At the r2SCAN+rVV10 with HSE06 band edges level, monolayer PtTe2 on Ru(10-11) (remark: this method failed a lab check: a barrier's change between two contacts, against spectra) shows an electron barrier height of 1.047 eV and a hole barrier height of -0.396 eV.
According to r2SCAN+rVV10 with HSE06 band edges, TaN(110)/1L-GeSe (remark: the sheet didn't stay whole; this method failed a lab check: a barrier's change between two contacts, against spectra) has an electron barrier height of 1.274 eV and a hole barrier height of 0.596 eV.
According to r2SCAN+rVV10 with HSE06 band edges, Pt(100)/1L-WSSe (S side down) (remark: this method failed a lab check: a barrier's change between two contacts, against spectra) has an electron barrier height of 0.889 eV and a hole barrier height of 1.04 eV.
At the HSE level, Si→Al substitution at the TiN(111)/Si(111) junction interface (1.95·10¹⁴ at./cm²) (remark: a lone dopant may differ; an idealized interface; the same calculation in r2SCAN failed its lab check) shows an n-type Schottky barrier height of 0.39 eV and a barrier height for hole injection from the contact of 0.76 eV.
According to r2SCAN with HSE06 band edges, RhSi on a SiGe(110) substrate has an electron barrier height of 0.813 eV and a hole barrier height of 0.221 eV.
At the r2SCAN+rVV10 with HSE06 band edges level, In₄Sn₃O₁₂(001) with a TiSi₂(001) (Fddd) overlayer (remark: this method failed a lab check: a barrier's change between two metals on one substrate) shows an electron barrier height of -0.39 eV and a hole barrier height of 3.17 eV.
At the r2SCAN+rVV10 with HSE06 band edges level, CuInTe₂(001) with an Al(100) overlayer, fit 2 (remark: this method failed a lab check: a barrier's change between two metals on one substrate) shows an electron barrier height of 0.508 eV and a hole barrier height of 0.323 eV.
At the r2SCAN+rVV10 with HSE06 band edges level, BaCO₃(100) with a TaRu(101) overlayer (remark: this method failed a lab check: a barrier's change between two metals on one substrate) shows an electron barrier height of 2.78 eV and a hole barrier height of 3.48 eV.
According to r2SCAN with HSE06 band edges, RhO2 on c-BN(110) (remark: this method failed its lab check) has an electron barrier height of 4.53 eV and a hole barrier height of 1.26 eV.
At the r2SCAN+rVV10 with HSE06 band edges level, Sn₂S₃(001) with an InTe(111) overlayer (remark: this method failed a lab check: a barrier's change between two metals on one substrate) shows an electron barrier height of 0.33 eV and a hole barrier height of 0.90 eV.
According to r2SCAN+rVV10 with HSE06 band edges, CoSb₃(110) with an Ir(110) overlayer (remark: this method failed a lab check: a barrier's change between two metals on one substrate) has an electron barrier height of 0.54 eV and a hole barrier height of 0.26 eV.
According to r2SCAN+rVV10 with HSE06 band edges, BeO(101̄0) with a Nb₃Ge(100) overlayer (remark: this method failed a lab check: a barrier's change between two metals on one substrate) has an electron barrier height of 4.84 eV and a hole barrier height of 4.76 eV.